Simulation summary

When the Zn(2p) photoemission peak of β-brass (ZnCu) (reference: zinc, in space group 194) is calculated with DFT-r2SCAN, the binding energy relative to the Fermi level is 1021.64 eV, the XPS binding energy shift is -0.16 eV, the initial-state component of the XPS chemical shift is -0.22 eV and the final-state screening contribution to the chemical shift is 0.06 eV.
We ran DFT-r2SCAN on the Ru(3d) photoemission peak of KSbO3-type Ru₃Bi₃O₁₁ (reference: ruthenium, in space group 194) and found that its binding energy relative to the Fermi level is 280.97 eV, its XPS binding energy shift is 0.97 eV, its initial-state component of the XPS chemical shift is 1.26 eV and its final-state screening contribution to the chemical shift is -0.28 eV.
We ran DFT-r2SCAN on the Mo(3d) photoemission peak of molybdenum phosphide (space group P6̄m2) (reference: molybdenum, in space group 229) and found that its binding energy relative to the Fermi level is 227.80 eV, its XPS binding energy shift is -0.10 eV, its initial-state component of the XPS chemical shift is 0.03 eV and its final-state screening contribution to the chemical shift is -0.13 eV.
When the Ta(4f) photoemission peak of Ta₄CN₃ (space group Pm3̄m) (reference: tantalum, in space group 229) is calculated with DFT-r2SCAN, the binding energy relative to the Fermi level is 23.89 eV, the XPS binding energy shift is 2.29 eV, the initial-state component of the XPS chemical shift is 2.37 eV and the final-state screening contribution to the chemical shift is -0.08 eV.
We ran DFT-r2SCAN on the Al(2p) photoemission peak of B2 cobalt aluminide (space group Pm3̄m) (reference: aluminium, in space group 225) and found that its binding energy relative to the Fermi level is 72.11 eV, its XPS binding energy shift is -0.59 eV, its initial-state component of the XPS chemical shift is -1.17 eV and its final-state screening contribution to the chemical shift is 0.58 eV.